Simulation summary

## rutile SnO2 (#136), uniaxial strain ε = -3% along [110]
r2SCAN meta-GGA results
remark: without LO-TO splitting
highest zone-center phonon frequency: 803 cm⁻¹
experimental value: unstrained SnO2 (rutile, P42/mnm): highest zone-centre phonon 776 cm⁻¹ (single crystal, B2g, Raman)

## HoNiC2 (#38)
r2SCAN meta-GGA results
remark: without LO-TO splitting
highest zone-center phonon frequency: 1362 cm⁻¹

## Pd2CuSn4 (#166)
DFT (PBEsol) results
remark: without LO-TO splitting
highest zone-center phonon frequency: 223 cm⁻¹

## SrAu2SiSSe3 (#1)
MACE-MPA-0 (machine-learned potential) results
remark: without LO-TO splitting
highest zone-center phonon frequency: 446 cm⁻¹

## Zr2In (#194)
MACE-MPA-0 (machine-learned potential) results
remark: without LO-TO splitting
highest zone-center phonon frequency: 178 cm⁻¹

## B7N5P2 (#160)
SevenNet-0 (machine-learned potential) results
remark: without LO-TO splitting
highest zone-center phonon frequency: 1194 cm⁻¹

## Ti3Zn2Al (#123)
r2SCAN meta-GGA results
remark: without LO-TO splitting
highest zone-center phonon frequency: 320 cm⁻¹

## SrAuZnSi2 (#119)
HSE12s results
remark: without LO-TO splitting
highest zone-center phonon frequency: 407 cm⁻¹

## FrK2AgAu2P2 (C2/m)
DFT (PBEsol) results
remark: without LO-TO splitting
highest zone-center phonon frequency: 328 cm⁻¹

## Ba2HfSnO6 (Fm-3m)
r2SCAN meta-GGA results
remark: without LO-TO splitting
highest zone-center phonon frequency: 784 cm⁻¹

## GaSnSe3 (#162), +1.5% (0001) biaxial strain, out-of-plane dimension fixed
r²SCAN+D3(BJ) results
remark: without LO-TO splitting
highest zone-center phonon frequency: 231 cm⁻¹

## MgBeSi2As4 (#82)
BEEF-vdW results
remark: without LO-TO splitting
highest zone-center phonon frequency: 464 cm⁻¹

## Ba3CuTa2O9 (#12)
r2SCAN meta-GGA results
remark: has imaginary modes; without LO-TO splitting
highest zone-center phonon frequency: 815 cm⁻¹

## BaPdGe3 (#107), -3% axial strain along [110] at fixed cross-section
SevenNet-l3i5 (machine-learned potential) results
remark: without LO-TO splitting
highest zone-center phonon frequency: 189 cm⁻¹

## hP12-WB2 (P63/mmc)
SevenNet-l3i5 (machine-learned potential) results
remark: without LO-TO splitting
highest zone-center phonon frequency: 743 cm⁻¹

## RbAgH3 (#139)
DFT (PBEsol) results
remark: without LO-TO splitting
highest zone-center phonon frequency: 1507 cm⁻¹